Sr6SeS5 in C2/m, Se monovacancy (VSe) / r2SCAN+rVV10 with HSE06 band edges (remark: further charges may be stable) / ZPL (e⁻ capture at q = +2): 1.83 eV / E_rel (e⁻ capture at q = +2): 0.51 eV / average phonon energy for electron capture in charge state +2: 23 meV / lower bound on the Huang–Rhys factor S for electron capture in charge state +2: 22.5 / classical NMP barrier (e⁻ capture, initial charge state +2): 0.86 eV / free-to-bound emission peak (radiative electron capture, initial q = +2): 1.33 eV
ordered W0.5Mo0.5SeS in P-6m2, W-site Cr (CrW) / r2SCAN+rVV10 with HSE06 band edges / zero-phonon line for hole capture in charge state -1: 0.84 eV / Franck–Condon shift for hole capture at charge -1: 0.16 eV / mean energy of the phonons coupled to hole capture by a centre of charge -1: 26 meV / lower-bound estimate of the Huang–Rhys parameter S for hole trapping in charge state -1: 6.1 / classical hole capture barrier (q = -1): 0.72 eV / vertical emission energy for radiative hole capture by the -1 state: 0.68 eV
TlAgTe in Pnma, Te-site F (FTe) / r2SCAN+rVV10 with HSE06 band edges / zero-phonon line for hole capture in charge state 0: 0.86 eV / Franck–Condon shift for hole capture at charge 0: 0.16 eV / vertical emission energy for radiative hole capture by the 0 state: 0.70 eV / luminescence band width at 300 K for capture of a hole by the defect with charge 0: 0.22 eV
Cd4SeS3 in Pmn21, S vacancy, site 4b at 0.25 0.33 0.11 / r2SCAN+rVV10 with HSE06 band edges (remark: further charges may be stable) / zero-phonon line for hole capture in charge state +1: 1.45 eV / mean energy of the phonons coupled to hole capture by a centre of charge +1: 10 meV / lower-bound estimate of the Huang–Rhys parameter S for hole trapping in charge state +1: 119.5 / classical hole capture barrier (q = +1): 0.01 eV
Zn3SeS2 in Cc, Zn-site Ni (NiZn), site 4a at 0.02 0.41 0.01 / r2SCAN with HSE06 band edges / zero-phonon line for hole capture in charge state -1: 2.11 eV / Franck–Condon shift for hole capture at charge -1: 0.23 eV / mean energy of the phonons coupled to hole capture by a centre of charge -1: 25 meV / lower-bound estimate of the Huang–Rhys parameter S for hole trapping in charge state -1: 9.4 / classical hole capture barrier (q = -1): 3.81 eV / vertical emission energy for radiative hole capture by the -1 state: 1.88 eV
TiSnO4 in Cm, O-site F (FO), site 2a at 0.12 0 0.78 / r2SCAN with HSE06 band edges (remark: further charges may be stable) / zero-phonon line for hole capture in charge state 0: 3.11 eV / Franck–Condon shift for hole capture at charge 0: 0.86 eV / mean energy of the phonons coupled to hole capture by a centre of charge 0: 75 meV / lower-bound estimate of the Huang–Rhys parameter S for hole trapping in charge state 0: 11.6 / classical hole capture barrier (q = 0): 1.47 eV / vertical emission energy for radiative hole capture by the 0 state: 2.25 eV
zincblende silicon carbide, Si-site Sc (ScSi) / r2SCAN with HSE06 band edges (remark: further charges may be stable) / ZPL (e⁻ capture at q = 0): 1.54 eV / E_rel (e⁻ capture at q = 0): 0.38 eV / average phonon energy for electron capture in charge state 0: 78 meV / lower bound on the Huang–Rhys factor S for electron capture in charge state 0: 4.9 / classical NMP barrier (e⁻ capture, initial charge state 0): 0.89 eV / free-to-bound emission peak (radiative electron capture, initial q = 0): 1.16 eV
PbAs2O6 in P-31m, As vacancy / r2SCAN with HSE06 band edges / ZPL (e⁻ capture at q = -4): 1.80 eV / E_rel (e⁻ capture at q = -4): 1.23 eV / average phonon energy for electron capture in charge state -4: 52 meV / classical NMP barrier (e⁻ capture, initial charge state -4): 0.07 eV
YGaS3 in Ama2, Ga monovacancy (VGa) / r2SCAN+rVV10 with HSE06 band edges (remark: further charges may be stable) / ZPL (e⁻ capture at q = 0): 1.58 eV / E_rel (e⁻ capture at q = 0): 0.78 eV / average phonon energy for electron capture in charge state 0: 29 meV / lower bound on the Huang–Rhys factor S for electron capture in charge state 0: 27.1 / classical NMP barrier (e⁻ capture, initial charge state 0): 0.20 eV / free-to-bound emission peak (radiative electron capture, initial q = 0): 0.80 eV
alpha-quartz GeO2 in P3121, Al on Ge's site / HSE / ZPL (e⁻ capture at q = 0): 4.04 eV / E_rel (e⁻ capture at q = 0): 1.29 eV / average phonon energy for electron capture in charge state 0: 69 meV / lower bound on the Huang–Rhys factor S for electron capture in charge state 0: 18.6 / classical NMP barrier (e⁻ capture, initial charge state 0): 1.45 eV / free-to-bound emission peak (radiative electron capture, initial q = 0): 2.74 eV
alpha-strontium cyanamide, interstitial Sr (Sr(i)) / r2SCAN with HSE06 band edges (remark: further charges may be stable) / zero-phonon line for hole capture in charge state +1: 3.09 eV / Franck–Condon shift for hole capture at charge +1: 1.18 eV / vertical emission energy for radiative hole capture by the +1 state: 1.92 eV / luminescence band width at 300 K for capture of a hole by the defect with charge +1: 0.62 eV
ordered Mg0.5Hg0.25Cd0.25Se in I-42m, Mg monovacancy (VMg) / r2SCAN+rVV10 with HSE06 band edges (remark: further charges may be stable) / ZPL (e⁻ capture at q = -1): 0.83 eV / E_rel (e⁻ capture at q = -1): 0.58 eV / average phonon energy for electron capture in charge state -1: 17 meV / lower bound on the Huang–Rhys factor S for electron capture in charge state -1: 33.1 / classical NMP barrier (e⁻ capture, initial charge state -1): 0.03 eV
chalcopyrite ZnGeP2 in I-42d, interstitial P / r2SCAN with HSE06 band edges / zero-phonon line for hole capture in charge state -1: 1.00 eV / Franck–Condon shift for hole capture at charge -1: 0.21 eV / mean energy of the phonons coupled to hole capture by a centre of charge -1: 23 meV / lower-bound estimate of the Huang–Rhys parameter S for hole trapping in charge state -1: 9.0 / classical hole capture barrier (q = -1): 0.76 eV / vertical emission energy for radiative hole capture by the -1 state: 0.79 eV
double perovskite Ba2TmNbO6, Nb-site Ti (TiNb) / r2SCAN with HSE06 band edges / ZPL (e⁻ capture at q = 0): 3.57 eV / E_rel (e⁻ capture at q = 0): 1.19 eV / average phonon energy for electron capture in charge state 0: 54 meV / lower bound on the Huang–Rhys factor S for electron capture in charge state 0: 22.1 / classical NMP barrier (e⁻ capture, initial charge state 0): 1.20 eV / free-to-bound emission peak (radiative electron capture, initial q = 0): 2.38 eV
Er2HfS5 in Pnma, S monovacancy (VS), site 8d at 0.1 0.04 0.66 / r2SCAN with HSE06 band edges (remark: further charges may be stable) / zero-phonon line for hole capture in charge state +1: 1.70 eV / mean energy of the phonons coupled to hole capture by a centre of charge +1: 22 meV
CdPdF6 in R-3, Li on Cd's site / r2SCAN with HSE06 band edges (remark: further charges may be stable) / ZPL (e⁻ capture at q = 0): 2.72 eV / E_rel (e⁻ capture at q = 0): 0.72 eV / average phonon energy for electron capture in charge state 0: 53 meV / lower bound on the Huang–Rhys factor S for electron capture in charge state 0: 13.5 / classical NMP barrier (e⁻ capture, initial charge state 0): 1.40 eV / free-to-bound emission peak (radiative electron capture, initial q = 0): 2.01 eV